Formula, Space group, System, Functional, Result
tetragonal La5PdSe4, "I4/mmm, #139", -, r2SCAN+rVV10, "CIELAB lightness 59; colour parameter a* -4; CIELAB b* (+ yellow, − blue) 5; chroma in the CIE L*a*b* colour space 6"
ceria (CeO2), Fm-3m, "+1.5% biaxial strain in the (111) plane, other dimensions held", optPBE-vdW, lowest zone-centre optic mode frequency (negative when imaginary) 235.5 cm-1